Simulation summary

At the SevenNet-l3i5 (machine-learned potential) level, B2 NdCd shows a unit cell volume of 57.75 Å³ and a number of atoms in the cell of 2.

At the r2SCAN level, the Co-In compound Co₃In₇ [Im3̄m] shows a unit cell volume (Z = 4) of 798.0 Å³ and a volume per atom of 19.95 Å³.

According to BLYP, covellite copper(II) sulfide [P6₃/mmc] has a unit-cell volume (12 atoms) of 224.9 Å³.

According to r2SCAN, the cesium rubidium magnesium phosphide CsRbMg₂P₂ [P4mm] has a conventional cell volume of 168.4 Å³, a number of atoms in the cell of 6 and a volume per atom of 28.06 Å³.

According to r2SCAN, CaPtSiN [P4/nmm] has a unit-cell volume of 127.5 Å³ and a number of atoms in the cell of 8.

According to PET-OMat-S (machine-learned potential), Na5AgTe3 [P-62m] has a unit cell volume (9 atoms) of 303.8 Å³.

At the MACE-MPA-0 (machine-learned potential) level, the Lu-V-In compound LuVIn [Fmm2] shows a unit cell volume of 258.4 Å³ and a number of atoms in the cell of 12.

According to PBE, FeTi₂S₂Se₂ [C2/m] has a unit cell volume (14 atoms) of 231.7 Å³ and a volume per atom of 16.55 Å³.

According to r2SCAN+rVV10, the cobalt gold telluride CoAuTe₄ [P2/m] has a unit cell volume (Z = 1) of 151.7 Å³ and a volume per atom of 25.29 Å³.

At the r2SCAN level, the Sr-Au-Ga compound Sr₃Au₄Ga₄ [Immm] shows a unit cell volume (Z = 2) of 524.3 Å³.

At the PBEsol level, VFe2Al [Fm-3m] shows a cell volume (Z = 4) of 179.1 Å³ and a volume per atom of 11.19 Å³.

At the LDA level, Y₄AsTe₃ [Cmmm] shows a unit cell volume (Z = 2) of 422.4 Å³.